DFT results

crystal  space group  case  theory  remark  result
Ni4SeTe3  R3m  -  PET-OMat-S (machine-learned potential)  -  lowest zone-center optical phonon frequency (negative if imaginary) 12.25 1/cm
ordered SrAuIn0.5Ga2.5  C2, monoclinic  -  DFT-PBEsol  -  lowest zone-center optical phonon frequency (negative if imaginary) 49.45 1/cm
ordered Hf0.5Zr0.5Au4  P4/m, tetragonal  -  DFT-PBEsol  -  lowest zone-center optical phonon frequency (negative if imaginary) 54.83 1/cm
post-perovskite calcium stannate  -  +2% strain applied along the [100] axis  r2SCAN+D3(BJ)-ATM  -  lowest zone-center optical phonon frequency (negative if imaginary) 88.51 1/cm; ε_∞ (isotropic average) 3.955; mean long-wavelength refractive index 1.989
ZnTa3B8  P6/mmm, hexagonal  -  DFT-PBEsol  -  lowest zone-center optical phonon frequency (negative if imaginary) -78.89 1/cm
ordered In0.5Ga0.25Al0.25P  Amm2, orthorhombic  -  DFT-PBEsol  -  lowest zone-center optical phonon frequency (negative if imaginary) 53.98 1/cm; average lattice thermal conductivity at 300 K 34.15 W/m-K; direction-averaged lattice contribution to the thermal conductivity at 300 K with every element isotopically pure 34.52 W/m-K
ScSeF  C2/m  +2.25% biaxial strain in the (001) plane  vdW-DF  -  lowest zone-center optical phonon frequency (negative if imaginary) 82.02 1/cm
YSH  P63/mmc  +2% biaxial strain in the (11-20) plane  vdW-DF-cx  -  lowest zone-center optical phonon frequency (negative if imaginary) 121.0 1/cm
ordered Ga0.75Al0.25P0.75Sb0.25  Amm2, orthorhombic  -  PET-OMAD-S (machine-learned potential)  -  lowest zone-center optical phonon frequency (negative if imaginary) 52.04 1/cm; average lattice thermal conductivity at 300 K 19.60 W/m-K; direction-averaged lattice contribution to the thermal conductivity at 300 K with every element isotopically pure 20.14 W/m-K
Ti3TaIn2  P4/mmm, tetragonal  under 10 GPa pressure  PET-OMat-S (machine-learned potential)  -  lowest zone-center optical phonon frequency (negative if imaginary) 101.2 1/cm
HgNO2 (mercurous nitrite)  P2_1/c, monoclinic  under 1.5 GPa pressure  rVV10  -  lowest zone-center optical phonon frequency (negative if imaginary) 18.43 1/cm
ordered In0.5Ga0.5Te  I4/mcm, tetragonal  -0.5% strain applied along the [100] axis  DFT (r2SCAN)  doubtful: differences from other cells or methods may come from unequal k-meshes, smearings or other settings  lowest zone-center optical phonon frequency (negative if imaginary) -36.41 1/cm
BS  Fmm2  on the lattice of BSe  rVV10  -  lowest zone-center optical phonon frequency (negative if imaginary) 180.8 1/cm
CaZnSeTe  R3m, rhombohedral  -  WC  -  lowest zone-center optical phonon frequency (negative if imaginary) 17.47 1/cm
Al3NP2  Imm2, orthorhombic  -  DFT (LDA)  -  lowest zone-center optical phonon frequency (negative if imaginary) 138.0 1/cm
RuAg4  R-3m, rhombohedral  -  MACE-MPA-0 (machine-learned potential)  -  lowest zone-center optical phonon frequency (negative if imaginary) 38.41 1/cm